DFT results

SrZrPd2 [#123] by MS0 -> unit cell volume 88.37 Å³, number of atoms in the cell 4
HgIn [#166] by PET-OMAD-S (machine-learned potential) -> unit cell volume (hexagonal axes, 6 atoms) 147.2 Å³, volume per atom 24.53 Å³
Y2Ni2Ga [#71] by OFR2 -> volume of the unit cell (10 atoms) 179.5 Å³, volume per atom 17.95 Å³
ε-FeSi [#198] by PBEsol -> volume of the conventional unit cell (Z = 4) 85.35 Å³, volume per atom 10.67 Å³
HfVB4 [#71] by r2SCAN -> volume of the conventional unit cell 107.5 Å³, number of atoms in the cell 12
AsPTe3 [#10] by rVV10 -> volume of the unit cell (10 atoms) 285.2 Å³, volume per atom 28.52 Å³
B2 YAu [#221] by r2SCAN -> unit cell volume (Z = 1) 46.10 Å³
Cs5Co2O7 [Cmcm] by r2SCAN+U -> unit cell volume (56 atoms) 1309 Å³, volume per atom 23.38 Å³
Li3IrO4 [#65] by r2SCAN -> volume of the unit cell 143.8 Å³, number of formula units Z 2
YTlSSe [P-6m2] by LDA -> cell volume V (Z = 2) 202.3 Å³
Hf4ZrCN4 [R3m] by PET-MAD-S 1.6 (machine-learned potential) -> cell volume V (hexagonal axes) 357.6 Å³, number of atoms in the cell 30
V8N [#136] by PBEsol -> volume of the conventional unit cell (18 atoms) 218.2 Å³
gamma-CsPbI3 [Pnma] by HSE06+D3 -> unit cell volume 902.2 Å³, number of atoms in the cell 20, volume per atom 45.11 Å³
Ti4Co7Ge6 [#229] by MACE-MPA-0 (machine-learned potential) -> unit cell volume (Z = 2) 450.3 Å³
La4B3C4 [P2/m] by r2SCAN -> unit cell volume 188.0 Å³, number of atoms in the cell 11
Rb2NaInI4 [#10] by HSEsol -> unit-cell volume 341.5 Å³, number of atoms in the cell 8
LiMgPdSn [#111] by PBEsol -> volume of the conventional unit cell 268.8 Å³, number of atoms in the cell 16
In3VO7 [#63] by r2SCAN -> unit cell volume (44 atoms) 526.7 Å³
Pd2NiSn [P4/mmm] by HSEsol -> conventional cell volume 57.76 Å³, number of formula units Z 1
CuZn2AlS4 [#82] by HSE06 -> cell volume 308.6 Å³, number of atoms in the cell 16
IrCoNi2Si4 [#6] by PBE -> unit cell volume (8 atoms) 101.9 Å³
RuSi2 [#225] by PET-OMat-S (machine-learned potential) -> volume of the conventional unit cell (Z = 4) 183.1 Å³
ZnTi4N3 [P63/mmc] by r2SCANh -> cell volume 178.2 Å³, number of atoms in the cell 16
HfZrN2 [#123] by PBEsol -> volume of the conventional unit cell 46.24 Å³, number of formula units Z 1
Lu2Bi2AsCl [#156] by r2SCAN+D3(BJ) -> unit-cell volume (12 atoms) 337.6 Å³
ordered Ga0.5Al0.5As [#160] by MACE-MPA-0 (machine-learned potential) -> volume of the unit cell (hexagonal axes, 24 atoms) 563.9 Å³
BaI3 [#2] by r2SCAN+rVV10 -> unit cell volume 374.8 Å³, number of atoms in the cell 8
Ba2HfO4 [I4/mmm] by PBEsol -> unit-cell volume (14 atoms) 230.0 Å³
Ag2ZnBr2I2 [#1] by LDA -> unit cell volume (Z = 1) 204.7 Å³
Cs2AuI [Fm-3m] by rSCAN -> volume of the conventional unit cell (16 atoms) 715.8 Å³
Cs2RbNbOF5 [#107] by PET-OMat-S (machine-learned potential) -> volume of the conventional unit cell 441.2 Å³, number of formula units Z 2
LiAlS2 [#156] by r2SCAN -> volume of the conventional unit cell 68.92 Å³, number of formula units Z 1